Calculated properties

RhFeTl₂O₆ (#146) by HSE06 → magnitude of the largest Fe magnetic moment within atomic spheres 4.02 μB
VBa₂Br₆ (#14) by HSE06 → magnitude of the largest V magnetic moment within atomic spheres 2.57 μB
MnAg₃Br₇ (#8) by HSE06 → magnitude of the largest Mn magnetic moment within atomic spheres 4.42 μB, magnitude of the largest Ag magnetic moment within atomic spheres 0.24 μB, magnitude of the largest Br magnetic moment within atomic spheres 0.17 μB
Ag2ZnSbS4 (I-4) by HSE06 → magnitude of the largest S magnetic moment within atomic spheres 0.14 μB
TiRb₃Cl₆ (#15) by HSE06 → magnitude of the largest Ti magnetic moment within atomic spheres 0.83 μB
MoZnF₆ (#12) by HSE06 → magnitude of the largest Mo magnetic moment within atomic spheres 1.10 μB
RhMnO₄ (#14) by HSE06 → magnitude of the largest Mn magnetic moment within atomic spheres 2.62 μB, magnitude of the largest Rh magnetic moment within atomic spheres 0.50 μB, magnitude of the largest O magnetic moment within atomic spheres 0.13 μB
VCrO₂Cl₂ (#25) by HSE06 → magnitude of the largest Cr magnetic moment within atomic spheres 2.46 μB, magnitude of the largest V magnetic moment within atomic spheres 1.53 μB